First-principles data

r²SCAN+U+rVV10 gives O3-LiVO$_2$ a cell volume V (hexagonal axes, Z = 3) of 106.1 Å³.

r2SCAN predicts that In$_3$B$_2$P$_4$Sb in R3m has a cell volume V (hexagonal axes) of 617.6 Å³ and a number of formula units Z of 3.

rev-vdW-DF2 predicts that Y$_2$OBr$_2$ in C2/m has a cell volume V of 506.0 Å³ and a number of atoms in the cell of 20.

r2SCAN gives Ba$_2$SiSb$_4$ in C2/m a cell volume V of 984.8 Å³ and a number of atoms in the cell of 28.

r2SCAN gives YScSb2 in P4/mmm a cell volume V of 111.4 Å³ and a number of formula units Z of 1.

r2SCAN predicts that antiperovskite Er$_3$AlC has a cell volume V of 111.2 Å³, a number of atoms in the cell of 5 and a volume per atom of 22.23 Å³.

r2SCAN gives AgCuOS in P21/m a cell volume V of 121.4 Å³ and a number of formula units Z of 2.

r²SCAN+rVV10 gives Sr2ScIn3O8 in R-3m a cell volume V (hexagonal axes) of 622.1 Å³ and a number of atoms in the cell of 42.